{"formula": "TaSnPt2Te8", "sg": "P2/m", "xc": "r2SCAN", "remark": "doubtful: it relaxed to a cell whose proportions differ from the given one's by over 8%", "volume of the conventional unit cell [Å³]": 353.9, "number of formula units Z": 1}
{"formula": "Ir3CuAl3", "sg": "Cm", "xc": "PBEsol", "volume of the conventional unit cell [Å³]": 195.0, "number of formula units Z": 2, "volume per atom [Å³]": 13.93}
{"formula": "GaSb", "sg": "P42/mnm", "xc": "optB88-vdW", "volume of the conventional unit cell (8 atoms) [Å³]": 258.2}
{"formula": "BiCr(PO4)2", "sg": "P-3m1", "xc": "r²SCAN+U", "volume of the conventional unit cell [Å³]": 147.7, "number of formula units Z": 1}
{"formula": "Cs3Sb", "sg": "P63/mmc", "xc": "PBE", "volume of the conventional unit cell (Z = 2) [Å³]": 462.5, "volume per atom [Å³]": 57.81}
{"formula": "Mg2Ir3Sb", "sg": "P-3m1", "xc": "r2SCAN", "volume of the conventional unit cell (6 atoms) [Å³]": 92.22}
{"formula": "In2Sb2Se3Te3", "sg": "R3m", "xc": "LDA", "volume of the conventional unit cell (hexagonal axes) [Å³]": 828.4, "number of formula units Z": 3}
{"formula": "Cs2MnF4", "sg": "I4/mmm", "xc": "r²SCAN+rVV10", "volume of the conventional unit cell (14 atoms) [Å³]": 268.8, "volume per atom [Å³]": 19.20}
{"formula": "Na2LiBi3S6", "sg": "C2/m", "xc": "r2SCAN", "volume of the conventional unit cell (24 atoms) [Å³]": 555.7}
{"formula": "Cs2PdSe2", "sg": "P21/m", "xc": "r²SCAN+rVV10", "volume of the conventional unit cell (Z = 2) [Å³]": 357.7}
{"formula": "ScIrPtSn", "sg": "I-4m2", "xc": "r²SCAN+rVV10", "volume of the conventional unit cell [Å³]": 134.5, "number of formula units Z": 2, "volume per atom [Å³]": 16.81}
{"formula": "Rh", "sg": "P63/mmc", "xc": "LDA", "volume of the conventional unit cell (4 atoms) [Å³]": 53.20}
{"formula": "TiWO5", "sg": "Amm2", "xc": "PBE", "volume of the conventional unit cell [Å³]": 185.1, "number of formula units Z": 2}
{"formula": "Ti2Mo5", "sg": "I4/mmm", "xc": "PBEsol", "volume of the conventional unit cell (Z = 2) [Å³]": 213.7, "volume per atom [Å³]": 15.27}
{"formula": "Cd6TeS5", "sg": "P31m", "xc": "PBEsol", "volume of the conventional unit cell [Å³]": 314.2, "number of formula units Z": 1, "volume per atom [Å³]": 26.19}
{"formula": "Ga2SnVO6", "sg": "R3", "xc": "r²SCAN+U", "volume of the conventional unit cell (hexagonal axes, 30 atoms) [Å³]": 318.9}